First-principles data

Calculations on CaSiF6 (space group Fm-3m) with LDA (remark: doubtful) yield a hole eff. mass (directional harmonic avg.) of 4.311 m0.